Computed values

formula  symmetry  functional  result  observed
K6TeO6  R-3  r2SCAN shifted to the HSE06 gap  long-wavelength limit of the optical refractive index n∞ 1.69; high-frequency dielectric constant ε∞ 2.85; refractive index n (λ = 589 nm) 1.72; birefringence in the long-wavelength limit 0.024; refractive-index anisotropy at 589 nm 0.029; Abbe number (νd) 29  -
Tl2ThI2Br4  C2/m  r2SCAN+rVV10 shifted to the HSE06 gap  long-wavelength limit of the optical refractive index n∞ 2.07; high-frequency dielectric constant ε∞ 4.29; refractive index n (λ = 589 nm) 2.15; birefringence in the long-wavelength limit 0.035; refractive-index anisotropy at 589 nm 0.041; Abbe number (νd) 19  -
ZrSnSe3  Pnma, orthorhombic  r2SCAN+rVV10 shifted to the HSE06 gap  long-wavelength limit of the optical refractive index n∞ 3.17; high-frequency dielectric constant ε∞ 10.1; refractive index n (λ = 589 nm) 3.96; birefringence in the long-wavelength limit 0.145; refractive-index anisotropy at 589 nm 0.614; direct absorption onset at α = 1 μm⁻¹ 1.40 eV  -
Ra2Cu2PuSe5  C2/m, monoclinic  r2SCAN+rVV10 shifted to the HSE06 gap  long-wavelength limit of the optical refractive index n∞ 3.48; high-frequency dielectric constant ε∞ 12.1; refractive index n (λ = 589 nm) 2.63; birefringence in the long-wavelength limit 1.063; refractive-index anisotropy at 589 nm 0.360; direct absorption onset at α = 1 μm⁻¹ 0.37 eV  -
C4H6AgN3O3S  P-1, triclinic  r2SCAN+rVV10 shifted to the HSE06 gap  long-wavelength limit of the optical refractive index n∞ 1.79; high-frequency dielectric constant ε∞ 3.20; refractive index n (λ = 589 nm) 1.82; birefringence in the long-wavelength limit 0.316; refractive-index anisotropy at 589 nm 0.343; Abbe number (νd) 32  -
Tl3UF8  I4/mmm, tetragonal  r2SCAN+U shifted to the HSE06 gap  long-wavelength limit of the optical refractive index n∞ 1.76; high-frequency dielectric constant ε∞ 3.11; refractive index n (λ = 589 nm) 1.80; birefringence in the long-wavelength limit 0.010; refractive-index anisotropy at 589 nm 0.012; Abbe number (νd) 23  -
Na4CaP2  R-3m, rhombohedral  r2SCAN shifted to the HSE06 gap  long-wavelength limit of the optical refractive index n∞ 2.62; high-frequency dielectric constant ε∞ 6.89; refractive index n (λ = 589 nm) 3.14; birefringence in the long-wavelength limit 0.041; refractive-index anisotropy at 589 nm 0.076; direct absorption onset at α = 1 μm⁻¹ 1.71 eV  -
gamma-MnS  P63mc  r2SCAN shifted to the HSE06 gap  long-wavelength limit of the optical refractive index n∞ 2.26; high-frequency dielectric constant ε∞ 5.11; refractive index n (λ = 589 nm) 2.36; birefringence in the long-wavelength limit 0.026; refractive-index anisotropy at 589 nm 0.033; Abbe number (νd) 17  refractive index = 2.45 (wurtzite, at 589 nm, average over directions), electronic permittivity = 6 (γ)
BiAlO4  Cmmm, orthorhombic  r2SCAN shifted to the HSE06 gap  long-wavelength limit of the optical refractive index n∞ 2.21; high-frequency dielectric constant ε∞ 4.88; refractive index n (λ = 589 nm) 2.43; birefringence in the long-wavelength limit 0.295; refractive-index anisotropy at 589 nm 0.411; direct absorption onset at α = 1 μm⁻¹ 2.18 eV  -
C8H8N2O  P-1, triclinic  r2SCAN+rVV10 shifted to the HSE06 gap  long-wavelength limit of the optical refractive index n∞ 1.82; high-frequency dielectric constant ε∞ 3.30; refractive index n (λ = 589 nm) 1.89; birefringence in the long-wavelength limit 0.537; refractive-index anisotropy at 589 nm 0.643; Abbe number (νd) 15  -
Li3At2Cl  Imm2, orthorhombic  r2SCAN shifted to the HSE06 gap with spin–orbit coupling  long-wavelength limit of the optical refractive index n∞ 1.89; high-frequency dielectric constant ε∞ 3.57; refractive index n (λ = 589 nm) 1.95; birefringence in the long-wavelength limit 0.011; refractive-index anisotropy at 589 nm 0.013; Abbe number (νd) 18  -
C10H14ClNO3  P21, monoclinic  r2SCAN+rVV10 shifted to the HSE06 gap  long-wavelength limit of the optical refractive index n∞ 1.68; high-frequency dielectric constant ε∞ 2.81; refractive index n (λ = 589 nm) 1.71; birefringence in the long-wavelength limit 0.155; refractive-index anisotropy at 589 nm 0.173; Abbe number (νd) 31  -
C2HN3PbS  Pbca, orthorhombic  r2SCAN shifted to the HSE06 gap with spin–orbit coupling  long-wavelength limit of the optical refractive index n∞ 2.20; high-frequency dielectric constant ε∞ 4.83; refractive index n (λ = 589 nm) 2.34; birefringence in the long-wavelength limit 0.147; refractive-index anisotropy at 589 nm 0.171; Abbe number (νd) 8.6  -
Rb3Mg2US6  C2/m, monoclinic  r2SCAN+rVV10 shifted to the HSE06 gap  long-wavelength limit of the optical refractive index n∞ 2.12; high-frequency dielectric constant ε∞ 4.51; refractive index n (λ = 589 nm) 2.21; birefringence in the long-wavelength limit 0.075; refractive-index anisotropy at 589 nm 0.100; Abbe number (νd) 16  -
Li2ScInO4  P2/m  r2SCAN shifted to the HSE06 gap  long-wavelength limit of the optical refractive index n∞ 1.91; high-frequency dielectric constant ε∞ 3.65; refractive index n (λ = 589 nm) 1.94; birefringence in the long-wavelength limit 0.082; refractive-index anisotropy at 589 nm 0.088; Abbe number (νd) 38  -
Fe3O2F4  Pm, monoclinic  r2SCAN+U shifted to the HSE06 gap  long-wavelength limit of the optical refractive index n∞ 1.93; high-frequency dielectric constant ε∞ 3.74; refractive index n (λ = 589 nm) 2.12; birefringence in the long-wavelength limit 0.197; refractive-index anisotropy at 589 nm 0.383; direct absorption onset at α = 1 μm⁻¹ 2.14 eV  -
CaCr(PO4)2  P-3  r2SCAN+U shifted to the HSE06 gap  long-wavelength limit of the optical refractive index n∞ 2.10; high-frequency dielectric constant ε∞ 4.42; refractive index n (λ = 589 nm) 2.40; birefringence in the long-wavelength limit 0.012; refractive-index anisotropy at 589 nm 0.224; direct absorption onset at α = 1 μm⁻¹ 1.98 eV  -
potassium disulfide  P63/mmc, hexagonal  r2SCAN+rVV10 shifted to the HSE06 gap  long-wavelength limit of the optical refractive index n∞ 1.83; high-frequency dielectric constant ε∞ 3.35; refractive index n (λ = 589 nm) 1.90; birefringence in the long-wavelength limit 0.277; refractive-index anisotropy at 589 nm 0.328; direct absorption onset at α = 1 μm⁻¹ 2.78 eV  -
Ac3O4At  P4/mmm, tetragonal  r2SCAN shifted to the HSE06 gap  long-wavelength limit of the optical refractive index n∞ 2.08; high-frequency dielectric constant ε∞ 4.33; refractive index n (λ = 589 nm) 2.14; birefringence in the long-wavelength limit 0.072; refractive-index anisotropy at 589 nm 0.088; Abbe number (νd) 24  -
Dy2SiO4Se  Pbcm, orthorhombic  r2SCAN shifted to the HSE06 gap  long-wavelength limit of the optical refractive index n∞ 2.16; high-frequency dielectric constant ε∞ 4.69; refractive index n (λ = 589 nm) 2.24; birefringence in the long-wavelength limit 0.036; refractive-index anisotropy at 589 nm 0.040; Abbe number (νd) 21  -
Al2Sn2S5  Pna21  r2SCAN shifted to the HSE06 gap  long-wavelength limit of the optical refractive index n∞ 2.62; high-frequency dielectric constant ε∞ 6.85; refractive index n (λ = 589 nm) 2.92; birefringence in the long-wavelength limit 0.123; refractive-index anisotropy at 589 nm 0.276; direct absorption onset at α = 1 μm⁻¹ 2.49 eV  -
Y3Si2O8Cl  Pnma, orthorhombic  r2SCAN shifted to the HSE06 gap  long-wavelength limit of the optical refractive index n∞ 1.79; high-frequency dielectric constant ε∞ 3.19; refractive index n (λ = 589 nm) 1.81; birefringence in the long-wavelength limit 0.008; refractive-index anisotropy at 589 nm 0.008; Abbe number (νd) 59  -
C5H5ClN2  P21/c, monoclinic  r2SCAN+rVV10 shifted to the HSE06 gap  long-wavelength limit of the optical refractive index n∞ 1.85; high-frequency dielectric constant ε∞ 3.41; refractive index n (λ = 589 nm) 1.91; birefringence in the long-wavelength limit 0.379; refractive-index anisotropy at 589 nm 0.425; Abbe number (νd) 19  -
K3Pu(PO4)2  P21/m, monoclinic  r2SCAN shifted to the HSE06 gap  long-wavelength limit of the optical refractive index n∞ 1.63; high-frequency dielectric constant ε∞ 2.64; refractive index n (λ = 589 nm) 1.64; birefringence in the long-wavelength limit 0.008; refractive-index anisotropy at 589 nm 0.009; Abbe number (νd) 71  -
Sr13Mn8O30  P-1, triclinic  r2SCAN+U shifted to the HSE06 gap  long-wavelength limit of the optical refractive index n∞ 2.26; high-frequency dielectric constant ε∞ 5.12; refractive index n (λ = 589 nm) 1.94; birefringence in the long-wavelength limit 0.241; refractive-index anisotropy at 589 nm 0.361; direct absorption onset at α = 1 μm⁻¹ 1.54 eV  -
BaAlIrO6  P312, trigonal  r2SCAN shifted to the HSE06 gap  long-wavelength limit of the optical refractive index n∞ 2.67; high-frequency dielectric constant ε∞ 7.15; refractive index n (λ = 589 nm) 2.50; birefringence in the long-wavelength limit 0.351; refractive-index anisotropy at 589 nm 0.314; direct absorption onset at α = 1 μm⁻¹ 1.28 eV  -
TbFe(CN)6·4H2O  Cmcm, orthorhombic  r2SCAN+rVV10 shifted to the HSE06 gap  long-wavelength limit of the optical refractive index n∞ 1.65; high-frequency dielectric constant ε∞ 2.74; refractive index n (λ = 589 nm) 1.68; birefringence in the long-wavelength limit 0.017; refractive-index anisotropy at 589 nm 0.023; Abbe number (νd) 31  -
C16H17NO5S  P-1  r2SCAN+rVV10 shifted to the HSE06 gap  long-wavelength limit of the optical refractive index n∞ 1.73; high-frequency dielectric constant ε∞ 3.00; refractive index n (λ = 589 nm) 1.78; birefringence in the long-wavelength limit 0.214; refractive-index anisotropy at 589 nm 0.255; Abbe number (νd) 17  -
LiYb(CO3)2  C2/c, monoclinic  r2SCAN shifted to the HSE06 gap  long-wavelength limit of the optical refractive index n∞ 1.74; high-frequency dielectric constant ε∞ 3.03; refractive index n (λ = 589 nm) 1.78; birefringence in the long-wavelength limit 0.214; refractive-index anisotropy at 589 nm 0.251; Abbe number (νd) 21  -
Rb4SiTe4  P42/nmc  r2SCAN+rVV10 shifted to the HSE06 gap  long-wavelength limit of the optical refractive index n∞ 2.09; high-frequency dielectric constant ε∞ 4.37; refractive index n (λ = 589 nm) 2.23; birefringence in the long-wavelength limit 0.029; refractive-index anisotropy at 589 nm 0.040; direct absorption onset at α = 1 μm⁻¹ 2.74 eV  -
SnSe5  C2/m, monoclinic  r2SCAN+rVV10 shifted to the HSE06 gap  long-wavelength limit of the optical refractive index n∞ 4.04; high-frequency dielectric constant ε∞ 16.3; refractive index n (λ = 589 nm) 5.66; birefringence in the long-wavelength limit 0.488; refractive-index anisotropy at 589 nm 0.976; direct absorption onset at α = 1 μm⁻¹ 1.54 eV  -
La3Au3Sb4  I-43d, cubic  r2SCAN+rVV10 shifted to the HSE06 gap  long-wavelength limit of the optical refractive index n∞ 4.57; high-frequency dielectric constant ε∞ 20.9; refractive index n (λ = 589 nm) 4.59; direct absorption onset at α = 1 μm⁻¹ 1.14 eV; calculated absorption onset energy minus bandgap 0.24 eV; direct absorption onset at α = 10 μm⁻¹ 1.47 eV  -